- CoAgAl2 intermetallic (I-4m2): PBEsol unit cell volume (8 atoms) 108.8 Å³
- ordered PtSe0.25S0.75 (P-4m2): HSE06 cell volume (8 atoms) 154.7 Å³
- NiPdGeSi (Pm): PBEsol conventional cell volume (8 atoms) 111.3 Å³, volume per atom 13.91 Å³
- SrRh2Se6 (strontium rhodium selenide) (P-31m): MACE-MPA-0 (machine-learned potential) volume of the conventional unit cell (Z = 1) 217.1 Å³, volume per atom 24.13 Å³
- Hf3Ni2Si3 (hafnium nickel silicide) (Cmcm): PET-OMat-S (machine-learned potential) conventional cell volume 488.3 Å³, number of formula units Z 4
- InCuAl2O4 (indium copper aluminum oxide) (P-6m2): WC unit-cell volume (Z = 1) 87.49 Å³, volume per atom 10.94 Å³
- Zr3Sn2S8 (zirconium tin sulfide) (C2/m): r2SCAN+rVV10 cell volume V (26 atoms) 633.9 Å³
- ZnCdAl2Cl8 (P1): r2SCAN+D3(BJ) unit cell volume 313.9 Å³, number of atoms in the cell 12, volume per atom 26.16 Å³
- Li3As (lithium arsenide) (P6_3/mmc): HSE06 volume of the unit cell (8 atoms) 126.4 Å³
- rock-salt ScSb: r2SCAN unit cell volume (Z = 4) 203.5 Å³
- 16H polytype of CdI2 (P6_3mc): PET-MAD-S 1.6+D3(BJ) (machine-learned potential) unit cell volume 852.5 Å³, number of atoms in the cell 24
- LaIn2BiSe4 (lanthanum indium bismuth selenide) (P2/m): PBEsol volume of the unit cell (Z = 1) 233.0 Å³, volume per atom 29.12 Å³